Simulation summary

Within r2SCAN, Ba1 Ir1 O4 Sr1 (I4mm, no. 107) is found to have a bare intraband plasma frequency ħω_p of 2.51 eV, a smallest principal Drude plasma energy ħω_p of 0.18 eV, a lowest plasmon excitation energy of 1.31 eV, a width of the transparency window above the plasmon of 0.70 eV, a solar absorptivity of the opaque material of 75 % and a VLT (10 nm film) of 82 %. Within r2SCAN, Ir1 Ni4 W1 (F-43m, no. 216) is found to have a bare intraband plasma frequency ħω_p of 3.45 eV, a lowest plasmon excitation energy of 17.87 eV, a LSPR quality factor −ε′/ε″ (λ = 633 nm) of 0.20, a solar absorptivity of the opaque material of 32 %, a VLT (10 nm film) of 11 % and a ⟨ε2^inter⟩ (800–2500 nm) of 69. Cr1 Mn1 Ta1 W1 (F-43m, no. 216) was studied in r2SCAN, where its bare intraband plasma frequency ħω_p equals 3.54 eV, its lowest plasmon excitation energy equals 23.88 eV, its solar absorptivity of the opaque material equals 38 %, its VLT (10 nm film) equals 11 % and its ⟨ε2^inter⟩ (800–2500 nm) equals 39. Within r2SCAN, LuPdZn (P-62m) is found to have a bare intraband plasma frequency ħω_p of 3.99 eV, a smallest principal Drude plasma energy ħω_p of 3.47 eV, a lowest plasmon excitation energy of 13.23 eV, a LSPR quality factor −ε′/ε″ (λ = 633 nm) of 0.80, a solar absorptivity of the opaque material of 33 % and a VLT (10 nm film) of 40 %. Within r2SCAN, Au1 Cs1 Ga2 (Cmcm, no. 63) is found to have a bare intraband plasma frequency ħω_p of 3.42 eV, a smallest principal Drude plasma energy ħω_p of 1.22 eV, a lowest plasmon excitation energy of 7.33 eV, a LSPR quality factor −ε′/ε″ (λ = 633 nm) of 0.23, a solar absorptivity of the opaque material of 50 % and a VLT (10 nm film) of 44 %. Within r2SCAN, Mg3 Ni1 Pt2 Y3 (P-62m, no. 189) is found to have a bare intraband plasma frequency ħω_p of 3.40 eV, a smallest principal Drude plasma energy ħω_p of 2.73 eV, a lowest plasmon excitation energy of 13.27 eV, a LSPR quality factor −ε′/ε″ (λ = 633 nm) of 0.01, a solar absorptivity of the opaque material of 37 % and a VLT (10 nm film) of 23 %. Ca1 Ge2 Ru2 (I4/mmm, no. 139) was studied in r2SCAN, where its bare intraband plasma frequency ħω_p equals 2.98 eV, its smallest principal Drude plasma energy ħω_p equals 2.21 eV, its lowest plasmon excitation energy equals 18.91 eV, its solar absorptivity of the opaque material equals 51 %, its VLT (10 nm film) equals 33 % and its spectral extent of optical hyperbolicity equals 0.00 eV. Within r2SCAN, Ca1 Ir2 La2 (P4/mbm, no. 127) is found to have a bare intraband plasma frequency ħω_p of 1.94 eV, a smallest principal Drude plasma energy ħω_p of 1.85 eV, a lowest plasmon excitation energy of 10.74 eV, a solar absorptivity of the opaque material of 43 %, a VLT (10 nm film) of 21 % and a spectral extent of optical hyperbolicity of 0.00 eV.